Computed values

Formula & Symmetry & Case & Functional & Remark & Result \\
\hline
wurtzite cadmium telluride & - & - & r2SCAN+SOC & The undoped crystal's own electrons and holes change the coefficient by 10 μV/K or more up to 10¹⁸ per cm³ at 900 K, and the second set's often at heavier doping and lower temperature too. Those values hang on the gap, and on giving electrons and holes the same relaxation time. r2SCAN usually makes a gap too narrow. HSE06 gives these bands a gap of 1.32 eV & σ_aa/τ at zero doping and T = 600 K 0.00017 ×10¹⁸ per Ω m s; σ_aa/τ at zero doping and T = 900 K 0.0081 ×10¹⁸ per Ω m s; intrinsic c-axis conductivity normalised by the relaxation time τ at 600 K 0.00019 ×10¹⁸ per Ω m s; intrinsic c-axis conductivity normalised by the relaxation time τ at 900 K 0.0091 ×10¹⁸ per Ω m s \\
yuanjiangite (AuSn) & - & dilute Nb dopant & DFT-r2SCAN & it replaces Au & solution enthalpy at the solid solubility limit 1.11 eV; ΔV -0.5 Å³ per solute atom \\
MnSiPO & Pmc21 & - & DFT-r2SCAN & - & m_e*[100] 0.59 m₀; electron m* (∥ c) 1.8 m₀; b-axis electron effective mass 5.8 m₀ \\
Ca2 Cd1 O3 & P-3m1 & - & DFT-r2SCAN & - & formation energy per atom -2.6 eV per atom \\